First-principles data

## Bi3InO4Se2 in Amm2
PBEsol results
volume of the unit cell (20 atoms): 354.2 Å³